Computed values

We ran DFT (r2SCAN) on Ti3Ni2Ga4 (C2/m) and found that its formation energy relative to the convex hull is 18 meV per atom, its cohesive energy per atom is 4.39 eV/atom, its D(E<sub>F</sub>) is 0.49 per eV per atom, its band-structure Sommerfeld coefficient γ<sub>band</sub> is 10.35 mJ/(mol K²) and its volumetric mass density is 6.96 g/cm³. When orthorhombic Zn<sub>3</sub>PdSr<sub>4</sub> (#25) is calculated with DFT (r2SCAN), the formation energy relative to the convex hull is 0.0 meV per atom, the cohesive energy per atom is 2.29 eV/atom, the D(E<sub>F</sub>) is 0.70 per eV per atom, the band-structure Sommerfeld coefficient γ<sub>band</sub> is 13.20 mJ/(mol K²) and the volumetric mass density is 4.47 g/cm³. We ran DFT (r2SCAN) on tetragonal Al<sub>2</sub>PtCaSi (#107) and found that its formation energy relative to the convex hull is 0.0 meV per atom, its cohesive energy per atom is 4.79 eV/atom, its D(E<sub>F</sub>) is 0.26 per eV per atom, its band-structure Sommerfeld coefficient γ<sub>band</sub> is 3.05 mJ/(mol K²), its volumetric mass density is 5.70 g/cm³ and its DFT+SOC formation energy is -0.865 eV/atom. When monoclinic PdFeTi<sub>6</sub> (#12) is calculated with DFT (r2SCAN), the formation energy relative to the convex hull is 107 meV per atom, the cohesive energy per atom is 4.73 eV/atom, the D(E<sub>F</sub>) is 0.81 per eV per atom, the band-structure Sommerfeld coefficient γ<sub>band</sub> is 15.20 mJ/(mol K²) and the volumetric mass density is 5.99 g/cm³. When monoclinic NbYO<sub>4</sub> is calculated with DFT-PBEsol, the coefficient of linear expansion at 300 K averaged over the three principal axes is 8.090 ppm/°C, the Grüneisen coefficient at a temperature of 300 K is 1.422, the C<sub>P</sub>(T = 300 K) is 115.14 J/(mol K) and the standard entropy at 298.15 K is 111.30 J/(mol K). We ran DFT (r2SCAN) on Na3Pb2TcO6 (C2/m) and found that its formation energy relative to the convex hull is 105 meV per atom, its cohesive energy per atom is 4.18 eV/atom, its D(E<sub>F</sub>) is 0.14 per eV per atom, its band-structure Sommerfeld coefficient γ<sub>band</sub> is 4.1 mJ/(mol K²), its volumetric mass density is 6.65 g/cm³ and its DFT+SOC formation energy is -1.457 eV/atom. When monoclinic MnCu<sub>2</sub>K<sub>2</sub>Te<sub>4</sub> (#12) is calculated with r2SCAN+rVV10, the formation energy relative to the convex hull is 34 meV per atom, the cohesive energy per atom is 3.24 eV/atom, the D(E<sub>F</sub>) is 0.48 per eV per atom, the band-structure Sommerfeld coefficient γ<sub>band</sub> is 10.17 mJ/(mol K²), the volumetric mass density is 5.25 g/cm³ and the DFT+SOC formation energy is -0.614 eV/atom. We ran r2SCAN+U+rVV10 on rhombohedral Mn<sub>2</sub>AgCsI<sub>8</sub> (#148) and found that its formation energy relative to the convex hull is 106 meV per atom, its D(E<sub>F</sub>) is 0.55 per eV per atom, its band-structure Sommerfeld coefficient γ<sub>band</sub> is 15.6 mJ/(mol K²), its volumetric mass density is 4.90 g/cm³ and its DFT+SOC formation energy is -0.679 eV/atom. When VNiGa (P-62m) is calculated with DFT (r2SCAN), the formation energy relative to the convex hull is 61 meV per atom, the cohesive energy per atom is 4.34 eV/atom, the D(E<sub>F</sub>) is 0.95 per eV per atom, the band-structure Sommerfeld coefficient γ<sub>band</sub> is 6.72 mJ/(mol K²) and the volumetric mass density is 7.78 g/cm³. When rhombohedral In<sub>2</sub>Ag<sub>2</sub>Mg<sub>2</sub>La (#166) is calculated with DFT (r2SCAN), the formation energy relative to the convex hull is 72 meV per atom, the cohesive energy per atom is 2.89 eV/atom, the D(E<sub>F</sub>) is 0.49 per eV per atom, the band-structure Sommerfeld coefficient γ<sub>band</sub> is 8.05 mJ/(mol K²) and the volumetric mass density is 6.38 g/cm³. We ran PBEsol+DMFT on orthorhombic AuVNb<sub>2</sub> (#40) and found that its electronic specific-heat coefficient γ is 31.876 mJ/(mol K²). We ran DFT (r2SCAN) on monoclinic CoNi<sub>2</sub>Se<sub>4</sub> (#12) and found that its formation energy relative to the convex hull is 69 meV per atom, its cohesive energy per atom is 3.76 eV/atom, its D(E<sub>F</sub>) is 0.37 per eV per atom, its band-structure Sommerfeld coefficient γ<sub>band</sub> is 6.16 mJ/(mol K²) and its volumetric mass density is 7.00 g/cm³. When a (001)-oriented surface of monoclinic Sn<sub>4</sub>Ni<sub>2</sub>Pd (#12) (t<sub>film</sub> = 5.1 Å) is calculated with PBEsol+DMFT, the electronic specific-heat coefficient γ is 12.817 mJ/(mol K²). When tetragonal Pd<sub>5</sub>Fe<sub>4</sub>V (#123) is calculated with DFT (r2SCAN), the formation energy relative to the convex hull is 57 meV per atom, the cohesive energy per atom is 4.51 eV/atom, the D(E<sub>F</sub>) is 0.70 per eV per atom, the band-structure Sommerfeld coefficient γ<sub>band</sub> is 16.6 mJ/(mol K²) and the volumetric mass density is 9.75 g/cm³. When orthorhombic Pt<sub>5</sub>Ni<sub>6</sub>Co (#71) is calculated with DFT (r2SCAN), the formation energy relative to the convex hull is 17 meV per atom, the cohesive energy per atom is 5.19 eV/atom, the D(E<sub>F</sub>) is 1.18 per eV per atom, the band-structure Sommerfeld coefficient γ<sub>band</sub> is 33.4 mJ/(mol K²), the volumetric mass density is 15.03 g/cm³ and the DFT+SOC formation energy is -0.099 eV/atom. We ran DFT (r2SCAN) on cubic SnIr<sub>2</sub>Mg (#225) and found that its formation energy relative to the convex hull is 18 meV per atom, its cohesive energy per atom is 5.17 eV/atom, its D(E<sub>F</sub>) is 0.41 per eV per atom, its band-structure Sommerfeld coefficient γ<sub>band</sub> is 3.88 mJ/(mol K²), its volumetric mass density is 13.96 g/cm³ and its DFT+SOC formation energy is -0.336 eV/atom. We ran DFT (r2SCAN) on cubic GaCu<sub>4</sub>Y (#216) and found that its formation energy relative to the convex hull is 42 meV per atom, its cohesive energy per atom is 4.04 eV/atom, its D(E<sub>F</sub>) is 0.02 per eV per atom, its band-structure Sommerfeld coefficient γ<sub>band</sub> is 0.30 mJ/(mol K²) and its volumetric mass density is 7.83 g/cm³. We ran PBEsol+DMFT on monoclinic Al<sub>2</sub>Pd<sub>6</sub>Pt<sub>5</sub>Ni<sub>3</sub> (#5) and found that its electronic specific-heat coefficient γ is 76.70 mJ/(mol K²). We ran DFT (r2SCAN) on Y2RuGe (P21/m) and found that its formation energy relative to the convex hull is 70 meV per atom, its cohesive energy per atom is 5.26 eV/atom, its D(E<sub>F</sub>) is 0.46 per eV per atom, its band-structure Sommerfeld coefficient γ<sub>band</sub> is 4.36 mJ/(mol K²) and its volumetric mass density is 6.56 g/cm³. We ran DFT (r2SCAN) on tetragonal Pt<sub>4</sub>ScLa<sub>2</sub>Si<sub>3</sub> (#115) and found that its formation energy relative to the convex hull is 66 meV per atom, its cohesive energy per atom is 6.05 eV/atom, its D(E<sub>F</sub>) is 0.73 per eV per atom, its band-structure Sommerfeld coefficient γ<sub>band</sub> is 17.2 mJ/(mol K²), its volumetric mass density is 10.26 g/cm³ and its DFT+SOC formation energy is -1.179 eV/atom. We ran PBEsol+DMFT on trigonal TaVTiS<sub>6</sub> (#156) (keeping the TiSnTaS<sub>6</sub> lattice) and found that its electronic specific-heat coefficient γ is 31.662 mJ/(mol K²). When tetragonal Pd<sub>3</sub>Ni (#123) is calculated with DFT (r2SCAN), the formation energy relative to the convex hull is 0.0 meV per atom, the cohesive energy per atom is 4.26 eV/atom, the D(E<sub>F</sub>) is 0.75 per eV per atom, the band-structure Sommerfeld coefficient γ<sub>band</sub> is 7.08 mJ/(mol K²) and the volumetric mass density is 11.24 g/cm³. When orthorhombic Cu<sub>2</sub>La<sub>3</sub>Ge<sub>3</sub> (#63) is calculated with DFT (r2SCAN), the formation energy relative to the convex hull is 65 meV per atom, the cohesive energy per atom is 4.64 eV/atom, the D(E<sub>F</sub>) is 0.77 per eV per atom, the band-structure Sommerfeld coefficient γ<sub>band</sub> is 14.56 mJ/(mol K²) and the volumetric mass density is 6.78 g/cm³. In experiments on Pt3Pu (Pm-3m), the formation enthalpy is -219 kJ/mol (298 K, Knudsen effusion mass spectrometry). We ran DFT (r2SCAN) on AuCu3-type Pt<sub>3</sub>Pu and found that its formation energy relative to the convex hull is 0.0 meV per atom, its cohesive energy per atom is 5.94 eV/atom, its band-structure Sommerfeld coefficient γ<sub>band</sub> is 10.44 mJ/(mol K²), its volumetric mass density is 19.43 g/cm³ and its DFT+SOC formation energy is -0.840 eV/atom.